- Rb₂LiNpCl₆ (Fm3̄m): r²SCAN+rVV10 300 K effective density of valence-band states NV 1.1e+21 cm^-3, spacing between the uppermost valence band and the next one of like spin 0.08 eV, E_VBM − E_VBM(opposite spin) 2.87 eV
- K₂MnNb₆Cl₁₈ (R3̄): r²SCAN+U 300 K effective density of valence-band states NV 3.3e+20 cm^-3, spacing between the uppermost valence band and the next one of like spin 0.84 eV, E_VBM − E_VBM(opposite spin) 0.00 eV